Simulation summary

r²SCAN+rVV10 gives Mg₁₉Cs₂Te₂₀ in P4̄m2 a ρ of 3.89 g/cm3, an energy above the convex hull of competing phases of 35 meV/atom and a cohesive energy E_c of 3.14 eV/atom. r2SCAN predicts that amorphous B₆Co₆₅Fe₁₄Zr₁₅ (remark: a learned potential made the glass) has a mass density of 8.10 g/cm3. r2SCAN predicts that La2Ga2Si3 in C2/m has a ρ of 5.20 g/cm3, an energy above the convex hull of competing phases of 138 meV/atom, a cohesive energy E_c of 4.49 eV/atom and an electronic DOS g(E_F) of 0.45 per eV per atom. r2SCAN predicts that Lu2Hf2O7 in C2/m has a ρ of 7.92 g/cm3, an energy above the convex hull of competing phases of 129 meV/atom and a cohesive energy E_c of 7.47 eV/atom. When Lu2Hf2O7 (disordered fluorite, Fm-3m) is measured, the density is 9.4 g/cm³ (approximate value). r²SCAN+rVV10 gives amorphous Al86La8Y6 oxynitride with 30% N (remark: a learned potential made the glass) a mass density of 3.59 g/cm3. r²SCAN+rVV10 gives Cu₂BaO₂ in I4₁/amd a ρ of 6.08 g/cm3, an energy above the convex hull of competing phases of 6 meV/atom and a cohesive energy E_c of 4.74 eV/atom. r²SCAN+rVV10 gives inverse perovskite SrLiH₃ a ρ of 3.00 g/cm3, an energy above the convex hull of competing phases of -27 meV/atom and a cohesive energy E_c of 2.75 eV/atom. Experiment gives it a density of 2.877 g/cm³ (perovskite, X-ray powder diffraction). r2SCAN predicts that ScSi₃N₅ in Pnma has a ρ of 3.31 g/cm3, an energy above the convex hull of competing phases of 71 meV/atom and a cohesive energy E_c of 6.07 eV/atom. r2SCAN gives Y5Ir4Cu in P4/mmm a ρ of 10.5 g/cm3. r²SCAN+rVV10 predicts that amorphous Hf₀.₆Y₀.₂₂Al₀.₁₈OxNy (N/(N+O) = 0.2) (remark: a learned potential made the glass) has a mass density of 7.684 g/cm3, a Young's modulus E of 144.269 GPa, an average cation coordination number of 5.794, a mean bond length of 2.127 Å and a formation energy of -3.233 eV/atom. r2SCAN gives Hg₃Pd₄Ni in P4/mmm a ρ of 13.76 g/cm3, a cohesive energy E_c of 2.96 eV/atom and an electronic DOS g(E_F) of 0.312 per eV per atom. r2SCAN gives Al₂Ga₉In in P4/mmm a ρ of 6.04 g/cm3. r2SCAN predicts that W₄SrC₄ in I4/m has a ρ of 12.23 g/cm3, an energy above the convex hull of competing phases of 115 meV/atom, a cohesive energy E_c of 7.17 eV/atom and an electronic DOS g(E_F) of 0.39 per eV per atom. r2SCAN gives Ge₂As₂S₇ in P1̄ a ρ of 2.77 g/cm3, an energy above the convex hull of competing phases of 0 meV/atom and a cohesive energy E_c of 3.40 eV/atom. r2SCAN predicts that AuWTiHf in P4/nmm has a ρ of 14.29 g/cm3, a cohesive energy E_c of 5.88 eV/atom and an electronic DOS g(E_F) of 0.732 per eV per atom. r2SCAN gives Ga₂Mg in P6/mmm a ρ of 5.02 g/cm3, an energy above the convex hull of competing phases of 62 meV/atom, a cohesive energy E_c of 2.55 eV/atom and an electronic DOS g(E_F) of 0.31 per eV per atom. HSE06 gives CdHgSe₂ in I4̄2d a ρ of 6.672 g/cm3, a mean nearest-neighbour distance of 2.667 Å, a lattice constant a of 6.160 Å, a cell length c of 12.36 Å and a mean separation ⟨d⟩ between mercury and its 4 closest neighbors of 2.677 Å. r2SCAN gives EuPd2As2 in I4/mmm a ρ of 8.85 g/cm3. r2SCAN predicts that Au₃CaSi in P4/nmm has a ρ of 10.74 g/cm3, an energy above the convex hull of competing phases of 5 meV/atom, a cohesive energy E_c of 3.96 eV/atom and an electronic DOS g(E_F) of 0.41 per eV per atom. r²SCAN+D4 gives TaHfSe₄ in C2/m a ρ of 7.81 g/cm3, an energy above the convex hull of competing phases of 48 meV/atom and an electronic DOS g(E_F) of 0.34 per eV per atom. r2SCAN predicts that Au₂ZnO₄ in C2/m has a ρ of 10.03 g/cm3, an energy above the convex hull of competing phases of -38 meV/atom and a cohesive energy E_c of 3.42 eV/atom. r²SCAN+U gives Mn₂K₃O₈ in C2/m a ρ of 2.95 g/cm3. r²SCAN+U predicts that Fe₂Be₃Si₆O₁₈ in P6/mcc has a ρ of 2.80 g/cm3 and an energy above the convex hull of competing phases of 8 meV/atom. r2SCAN gives Ir₈Bi₃Sb₅Se₆S₂ in P1 a ρ of 11.13 g/cm3, an energy above the convex hull of competing phases of 23 meV/atom and a cohesive energy E_c of 4.50 eV/atom.